crystal; symmetry; case; functional; remark; highest zone-center phonon [cm⁻¹]
WTiNa2O6; P31c; -; HSE; without LO-TO splitting; 839
Si3NbN4; Pm-3m; -; PET-OMat-S (machine-learned potential); without LO-TO splitting; 482
GaAuLa; P63/mmc; -; PET-OMat-S (machine-learned potential); without LO-TO splitting; 163
NaNSiO; R3m; -; GGA-PBEsol; without LO-TO splitting; 1314
PtK2As2; Cmcm; -; r²SCAN; without LO-TO splitting; 289
Ag2BaO4; I41/a; -; r²SCAN; without LO-TO splitting; 594
TiSnHfN3; I4mm; -; PET-OMat-S (machine-learned potential); without LO-TO splitting; 482
CdHgZnTe3; P3m1; -; PET-OMat-S+D3(BJ) (machine-learned potential); without LO-TO splitting; 184
AgSr2LiSb2; Pmmn; -; r²SCAN; without LO-TO splitting; 393
Cu2TaTi; P4/mmm; fixed TiTaRu2 cell; PET-OMat-S (machine-learned potential); without LO-TO splitting; 205
Hf3BPb; Pm-3m; -; GGA-PBEsol; without LO-TO splitting; 610
InYCa2Se5; Cmc21; -; MACE-MPA-0 (machine-learned potential); without LO-TO splitting; 267
δ-WN; -; -; GGA-PBEsol; without LO-TO splitting; 484
Cd2At2I2O12; P21; -; r2SCAN+rVV10; without LO-TO splitting; 785
SnPdMgAg; F-43m; fixed LiMgPdSn cell; optB88-vdW; without LO-TO splitting; 248
B2 ScRu; Pm-3m; -0.5% biaxial strain in the (001) plane; PET-MAD-S 1.6 (machine-learned potential); without LO-TO splitting; 210